Calculated properties

formula	symmetry	system	functional	remark	result
ordered Mg0.25Zn0.75O	#8	Li_Mg	DD-RSH-CAM	further charges may be stable	trap level Et − Ev (0/−) 1.68 eV; trap depth Ec − Et (0/−) 3.05 eV
La3CuGeSe7	#173	Cu_La	r²SCAN+rVV10 with HSE06 band edges	-	trap level Et − Ev (−/2−) 0.82 eV; trap depth Ec − Et (−/2−) 1.33 eV
Y6MoO12	#148	Mg_Y	HSE06	-	trap level Et − Ev (+/−) 1.33 eV; trap depth Ec − Et (+/−) 2.53 eV
amorphous In2O3	-	Ag on In's site, mean over sites	r2SCAN	the same calculation in HSE06 failed its lab check; a learned potential made the glass	trap level Et − Ev (0/−) 0.96 eV; trap level Et − Ev (−/2−) 1.65 eV
zinc-blende InAs	-	S_As	DD-RSH-CAM	further charges may be stable	trap level Et − Ev (+/0) 0.47 eV; trap depth Ec − Et (+/0) 0.00 eV
B-Ta2O5	-	F_O, site 8f at 0.11 0.45 0.97	r²SCAN with HSE06 band edges	further charges may be stable	trap level Et − Ev (+/0) 4.21 eV; trap depth Ec − Et (+/0) 0.48 eV
CdBeS2	#122	Be_i	DD-RSH-CAM	further charges may be stable	trap level Et − Ev (2+/0) 3.09 eV; trap depth Ec − Et (2+/0) 0.97 eV
SrYF5	#15	Y_Sr	r²SCAN with HSE06 band edges	-	trap level Et − Ev (+/0) 8.24 eV; trap depth Ec − Et (+/0) 1.24 eV; trap level Et − Ev (0/−) 8.70 eV; trap depth Ec − Et (0/−) 0.79 eV; trap level Et − Ev (−/2−) 9.03 eV; trap depth Ec − Et (−/2−) 0.46 eV
Cd3TeS2	#43	Vac_Te	DD-RSH-CAM	further charges may be stable	trap level Et − Ev (2+/0) 1.30 eV; trap depth Ec − Et (2+/0) 0.79 eV
4H-SiC	P63mc	Cl on C's site next to Mg on Si's site	HSE06	at or just beyond a band edge in HSE06	trap level Et − Ev (2+/+) 0.00 eV; trap depth Ec − Et (2+/+) 3.14 eV
wurtzite AlN	P63mc	Al vacancy	HSE06	v_Al can rearrange into a lower defect	trap level Et − Ev (2−/3−) 2.85 eV; trap depth Ec − Et (2−/3−) 2.75 eV
α-BeO	-	F_O	PBE0	-	trap level Et − Ev (+/−) 8.19 eV